Simulation summary

1. Ca₄GeAs (P4/mmm): DFT (r2SCAN) spectral width of the indefinite-permittivity range 0.00 eV, average interband contribution to Im(ε) in the 800–2500 nm range 0.34
2. In₃Rh₂Ca₂ (C2/m): DFT (r2SCAN) spectral width of the indefinite-permittivity range 0.00 eV, average interband contribution to Im(ε) in the 800–2500 nm range 32
3. La₂Rh₄Ge₃Bi (P4̄m2): DFT (r2SCAN) spectral width of the indefinite-permittivity range 0.00 eV, average interband contribution to Im(ε) in the 800–2500 nm range 35
4. Y4Ni3Si (Pmm2): DFT (r2SCAN) spectral width of the indefinite-permittivity range 0.00 eV, average interband contribution to Im(ε) in the 800–2500 nm range 38
5. AgMgCa₂ (Amm2): DFT (r2SCAN) spectral width of the indefinite-permittivity range 0.00 eV, average interband contribution to Im(ε) in the 800–2500 nm range 29
6. Mg2ZrZn6 (P6/mmm): DFT (r2SCAN) spectral width of the indefinite-permittivity range 0.00 eV, average interband contribution to Im(ε) in the 800–2500 nm range 46
7. Mg4ZnGa5 (P4/mmm): DFT (r2SCAN) spectral width of the indefinite-permittivity range 0.00 eV, average interband contribution to Im(ε) in the 800–2500 nm range 37
8. Rh₂NiFe (P4/mmm): DFT (r2SCAN) spectral width of the indefinite-permittivity range 0.00 eV, average interband contribution to Im(ε) in the 800–2500 nm range 45
9. IrNi (P6̄m2): DFT (r2SCAN) spectral width of the indefinite-permittivity range 0.00 eV, average interband contribution to Im(ε) in the 800–2500 nm range 56
10. Sn₂AuPdBa (P4/nmm): DFT (r2SCAN) spectral width of the indefinite-permittivity range 0.00 eV, average interband contribution to Im(ε) in the 800–2500 nm range 32
11. CdSr₃Li (Cmcm): DFT (r2SCAN) spectral width of the indefinite-permittivity range 0.00 eV, average interband contribution to Im(ε) in the 800–2500 nm range 20
12. Y2PdZn7 (P-4m2): DFT (r2SCAN) spectral width of the indefinite-permittivity range 0.00 eV, average interband contribution to Im(ε) in the 800–2500 nm range 40
13. Ga₅Cu₃La₂ (P4̄m2): DFT (r2SCAN) spectral width of the indefinite-permittivity range 0.00 eV, average interband contribution to Im(ε) in the 800–2500 nm range 40
14. Pt₃PdCa₂Si₄ (P4̄m2): DFT (r2SCAN) spectral width of the indefinite-permittivity range 0.07 eV, average interband contribution to Im(ε) in the 800–2500 nm range 45
15. CaMgPtGa (Amm2): DFT (r2SCAN) spectral width of the indefinite-permittivity range 0.00 eV, average interband contribution to Im(ε) in the 800–2500 nm range 46
16. La5NiAg4 (P4/mmm): DFT (r2SCAN) spectral width of the indefinite-permittivity range 0.00 eV, average interband contribution to Im(ε) in the 800–2500 nm range 22